When Ti5ZnSb3 (P63/mcm) is calculated with r²SCAN, the C11 is 238 GPa, the C12 is 81.8 GPa, the C13 is 58.1 GPa, the C33 is 257 GPa and the C44 is 71.6 GPa.

When ZrZn4 (Fm-3m) is calculated with r²SCAN, the C11 is 148 GPa, the C12 is 76.9 GPa and the C44 is 81.9 GPa.